Calculated properties

Sr3Mg2 (space group P4/mmm), (101) surface, 12.3 Å film | HSE (remark: doubtful: it includes the strain energy of another functional's geometry) | surface energy 0.49 J/m2
AlRuO<sub>4</sub> (space group P2/c) | HSE | theoretical least direct gap 1.97 eV